First-principles data

r2SCAN+SOC run on LaZnSn (#194), hole transport (remark: The undoped crystal's own electrons and holes change the coefficient by 10 μV/K or more up to 10²⁰ per cm³ at 300 K, up to 10²¹ at 600 K and up to 10²¹ at 900 K, and the second set's often at heavier doping and lower temperature too. Those values, of which some even have their sign reversed, hang on the overlap, and on giving electrons and holes the same relaxation time. r2SCAN can close a real gap. HSE06 gives these bands no gap) finished: Seebeck coefficient at 300 K (doping 1e+18 per cm³) = -23 μV/K, Seebeck coefficient at 300 K (doping 1e+19 per cm³) = -23 μV/K, Seebeck coefficient at 300 K (doping 1e+20 per cm³) = -22 μV/K, Seebeck coefficient at 300 K (doping 1e+21 per cm³) = 11 μV/K
r2SCAN+SOC run on BaGaF₅ (#19), negative charge carriers (e⁻) finished: Seebeck coefficient at 300 K (doping 1e+18 per cm³) = -424 μV/K, Seebeck coefficient at 300 K (doping 1e+19 per cm³) = -231 μV/K, Seebeck coefficient at 300 K (doping 1e+20 per cm³) = -81 μV/K